[PBE+D3(BJ)] BCT-OZn: unit-cell volume (8 atoms) = 102.1 Å³, volume per atom = 12.77 Å³
[DFT (r2SCAN)] orthorhombic N₃OSc₄ in Cmmm: unit-cell volume (Z = 2) = 179.8 Å³
[hybrid DFT (HSE06)] monoclinic ordered In₀.₂₅Al₀.₅Ga₀.₂₅Sb₀.₇₅As₀.₂₅ in Pm: unit-cell volume (8 atoms) = 231.1 Å³, volume per atom = 28.88 Å³
[DFT-PBEsol] rhombohedral BiGa₂LaO₆ in R3: unit-cell volume (hexagonal axes, 30 atoms) = 353.7 Å³